Simulation summary

Calculations on ZnMnAs2O7 [P21/c] with r²SCAN+U yield a size of the Mn NMR quadrupolar coupling CQ of 43.5 MHz and a frequency of the uppermost Mn NQR line of 13.0 MHz.
With r²SCAN, we obtain for Ga₈Mn₄Sc [I4/mmm] a size of the Mn NMR quadrupolar coupling CQ of 39.6 MHz and a frequency of the uppermost Mn NQR line of 11.9 MHz.
With r²SCAN+U, we obtain for CaMnO3 [Cmcm] a size of the Mn NMR quadrupolar coupling CQ of 27.0 MHz and a frequency of the uppermost Mn NQR line of 7.34 MHz.
Calculations on RbIF2 [R-3m] with r²SCAN yield a size of the I NMR quadrupolar coupling CQ of 3464 MHz, a frequency of the uppermost I NQR line of 1039 MHz, an electric field gradient Vzz at F of 15.9 ×10²¹ V/m² and an EFG asymmetry parameter η at the F site of 0.00.
Calculations on Sn₂PdRhSr [P4/nmm] with r²SCAN yield a size of the Pd NMR quadrupolar coupling CQ of 57.0 MHz and a frequency of the uppermost Pd NQR line of 17.1 MHz.
Calculations on Ba6NiPdAu2 [R3] with r²SCAN yield a size of the Pd NMR quadrupolar coupling CQ of 2.94 MHz and a frequency of the uppermost Pd NQR line of 0.881 MHz.
With r²SCAN, we obtain for Mn₃V₂Nb [P4/mmm] a size of the V NMR quadrupolar coupling CQ of 1.24 MHz and a frequency of the uppermost V NQR line of 0.265 MHz.
Calculations on Mo₂Nb₃Ta₂ [R3̄m] with r²SCAN yield a size of the Mo NMR quadrupolar coupling CQ of 0.183 MHz and a frequency of the uppermost Mo NQR line of 0.055 MHz.
With r²SCAN, we obtain for LiGe2O2(AsO4) [C2/c] a size of the Ge NMR quadrupolar coupling CQ of 27.8 MHz, a frequency of the uppermost Ge NQR line of 4.55 MHz, an electric field gradient Vzz at As of -22.9 ×10²¹ V/m², an EFG asymmetry parameter η at the As site of 0.15, a size of the As NMR quadrupolar coupling CQ of 172 MHz and a frequency of the uppermost As NQR line of 86.3 MHz.
Calculations on ZnPt₃Ni₂ [P4/mmm] with r²SCAN yield a size of the Zn NMR quadrupolar coupling CQ of 8.86 MHz and a frequency of the uppermost Zn NQR line of 2.66 MHz.
With r²SCAN, we obtain for Ga₂IrOsNb₂Li₂ [P4̄m2] a size of the Ga NMR quadrupolar coupling CQ of 5.62 MHz and a frequency of the uppermost Ga NQR line of 3.24 MHz.
Calculations on Cu₄SrGe₂ [Cmmm] with r²SCAN yield a size of the Ge NMR quadrupolar coupling CQ of 48.1 MHz and a frequency of the uppermost Ge NQR line of 8.02 MHz.
With r²SCAN, we obtain for Na2Ba2SrAl4F20 [P21/c] a size of the Ba NMR quadrupolar coupling CQ of 46.7 MHz, a frequency of the uppermost Ba NQR line of 24.2 MHz, an electric field gradient Vzz at Sr of -10.1 ×10²¹ V/m², an EFG asymmetry parameter η at the Sr site of 0.30, a size of the Sr NMR quadrupolar coupling CQ of 74.5 MHz and a frequency of the uppermost Sr NQR line of 12.3 MHz.
With r²SCAN+rVV10, we obtain for BaSrSnBr6 [P42nm] a size of the Sr NMR quadrupolar coupling CQ of 12.8 MHz, a frequency of the uppermost Sr NQR line of 1.98 MHz, an electric field gradient Vzz at Sn of -1.40 ×10²¹ V/m² and an EFG asymmetry parameter η at the Sn site of 0.51.
Calculations on Ba2Zn4InAl3 [P-4m2] with r²SCAN yield a size of the In NMR quadrupolar coupling CQ of 138 MHz and a frequency of the uppermost In NQR line of 23.0 MHz.
Calculations on In₄CoCa [Pmma] with r²SCAN yield a size of the Co NMR quadrupolar coupling CQ of 5.68 MHz and a frequency of the uppermost Co NQR line of 1.11 MHz.
Calculations on CrPbTlCl₆ [P312] with r²SCAN+U+rVV10 yield a size of the Cr NMR quadrupolar coupling CQ of 0.093 MHz, a frequency of the uppermost Cr NQR line of 0.047 MHz, an electric field gradient Vzz at Cl of 10.4 ×10²¹ V/m², an EFG asymmetry parameter η at the Cl site of 0.82, a size of the Cl NMR quadrupolar coupling CQ of 20.6 MHz and a frequency of the uppermost Cl NQR line of 11.4 MHz.
With r²SCAN, we obtain for Rh₂CoMg [P4/mmm] a size of the Co NMR quadrupolar coupling CQ of 25.7 MHz, a frequency of the uppermost Co NQR line of 5.50 MHz, an electric field gradient Vzz at Rh of -0.13 ×10²¹ V/m² and an EFG asymmetry parameter η at the Rh site of 0.00.
Calculations on Ni₄SrBaSi₂ [P6̄m2] with r²SCAN yield a size of the Sr NMR quadrupolar coupling CQ of 75.1 MHz, a frequency of the uppermost Sr NQR line of 12.5 MHz, an electric field gradient Vzz at Si of 5.20 ×10²¹ V/m² and an EFG asymmetry parameter η at the Si site of 0.00.
Calculations on CuSrTeO₅ [C2/c] with r²SCAN+U yield a size of the Cu NMR quadrupolar coupling CQ of 109 MHz, a frequency of the uppermost Cu NQR line of 54.5 MHz, an electric field gradient Vzz at Te of 16.5 ×10²¹ V/m² and an EFG asymmetry parameter η at the Te site of 0.30.
With r²SCAN, we obtain for TaTiB [Cmcm] a size of the Ta NMR quadrupolar coupling CQ of 263 MHz, a frequency of the uppermost Ta NQR line of 53.5 MHz and an electric field gradient Vzz at B of 0.03 ×10²¹ V/m².
With r²SCAN, we obtain for CuGaSeS [Cc] a size of the S NMR quadrupolar coupling CQ of 11.8 MHz and a frequency of the uppermost S NQR line of 6.70 MHz.
With r²SCAN, we obtain for CuAc₂LaS₅ [Cmc2₁] a size of the Cu NMR quadrupolar coupling CQ of 17.5 MHz and a frequency of the uppermost Cu NQR line of 8.76 MHz.
With r²SCAN, we obtain for VNbCu₆Se₈ [P4̄2m] a size of the V NMR quadrupolar coupling CQ of 0.235 MHz and a frequency of the uppermost V NQR line of 0.050 MHz.